We ran r²SCAN on Y2NiC4 [Ibam] and found that its ρλ along the worst axis is 45.2 ×10⁻¹⁶ Ω m².